Simulation summary

At the DFT (r2SCAN) level, CuZnW₂O₈ [P1, #1] shows an electron effective mass of 17.00 m_0.
At the DFT (r2SCAN) level, Sr₂P₂TeO₉ [P-1, #2] shows an electron effective mass of 1.80 m_0.
According to mTASK, Mo₃S₃Se₂Te [Cm, #8] (remark: doubtful) has an electron effective mass of 0.71 m_0.
According to DFT (r2SCAN), Rb2PbF6 [P-3m1] has an electron effective mass of 1.00 m_0.